Simulation summary

With r²SCAN+rVV10, we obtain for PaSrK2Se4 (P2/m) a cell volume (Z = 1) of 248.7 Å³.